Simulation summary

## intermetallic YAu2Al (R-3m, rhombohedral)
r2SCAN results
reflectance (450 nm): 34 %
reflectance (550 nm): 61 %
reflectance (633 nm): 69 %
reflectance (650 nm): 70 %

## strontium iridium platinum antimonide Sr2IrPt3Sb4 (P-4m2, tetragonal)
r2SCAN results
reflectance (450 nm): 36 %
reflectance (550 nm): 47 %
reflectance (633 nm): 51 %
reflectance (650 nm): 53 %

## intermetallic Mn6CoRh (P4/mmm, tetragonal)
r2SCAN results
reflectance (450 nm): 57 %
reflectance (550 nm): 60 %
reflectance (633 nm): 62 %
reflectance (650 nm): 62 %

## intermetallic TiCoRuGa (F-43m, cubic)
r2SCAN results
reflectance (450 nm): 57 %
reflectance (550 nm): 51 %
reflectance (633 nm): 54 %
reflectance (650 nm): 55 %

## TiNbGe2As2 (P4mm, tetragonal)
r2SCAN results
reflectance (450 nm): 53 %
reflectance (550 nm): 49 %
reflectance (633 nm): 49 %
reflectance (650 nm): 49 %

## TiNbC (P3m1)
r2SCAN results
reflectance (450 nm): 45 %
reflectance (550 nm): 49 %
reflectance (633 nm): 52 %
reflectance (650 nm): 52 %

## intermetallic PdAgAu (C2/m, monoclinic)
r2SCAN results
reflectance (450 nm): 54 %
reflectance (550 nm): 60 %
reflectance (633 nm): 62 %
reflectance (650 nm): 62 %

## DyNi4Au (F-43m)
r2SCAN results
reflectance (450 nm): 57 %
reflectance (550 nm): 65 %
reflectance (633 nm): 66 %
reflectance (650 nm): 65 %